Computed values

r2SCAN+U gives Mn7F16 (R-3) an elastic constant (C15) of 6.0 GPa.

r2SCAN+U predicts that Ni2MnPtO8 (#10) has an elastic constant (C44) of 105 GPa, an elastic constant (C55) of 141 GPa, an elastic constant (C66) of 81.1 GPa, an elastic constant (C15) of 50.2 GPa, an elastic constant (C25) of -14.0 GPa and an elastic constant (C35) of 69.5 GPa.

DFT (r2SCAN) gives VPd5Cu4 (Pmma) (remark: elastically unstable) an elastic constant (C44) of 86.5 GPa, an elastic constant (C55) of -16.2 GPa and an elastic constant (C66) of 85.2 GPa.

DFT (r2SCAN) predicts that BaGaON (#29) has an elastic constant (C44) of 35.4 GPa, an elastic constant (C55) of 49.2 GPa and an elastic constant (C66) of 24.4 GPa.

DFT (r2SCAN) gives Ti3As (#86) an elastic constant (C11) of 236 GPa, an elastic constant (C12) of 95.9 GPa, an elastic constant (C13) of 86.1 GPa, an elastic constant (C33) of 240 GPa, an elastic constant (C44) of 73.5 GPa and an elastic constant (C66) of 74.3 GPa.

r2SCAN+U gives Fe2P2O7 (#2) an elastic constant (C11) of 164 GPa, an elastic constant (C12) of 123 GPa, an elastic constant (C13) of 67.7 GPa, an elastic constant (C22) of 232 GPa, an elastic constant (C23) of 107 GPa and an elastic constant (C33) of 148 GPa.

DFT (r2SCAN) predicts that PdSe2S2 (#2) has an elastic constant (C44) of 28.3 GPa, an elastic constant (C55) of 18.6 GPa, an elastic constant (C66) of 20.6 GPa, an elastic constant (C14) of 8.0 GPa, an elastic constant (C15) of -1.3 GPa and an elastic constant (C16) of 4.8 GPa.

r2SCAN+rVV10 predicts that C20H14MnO10 (#2) has an elastic constant (C11) of 39.1 GPa, an elastic constant (C12) of 14.0 GPa, an elastic constant (C13) of 17.9 GPa, an elastic constant (C22) of 31.3 GPa, an elastic constant (C23) of 6.5 GPa and an elastic constant (C33) of 72.5 GPa.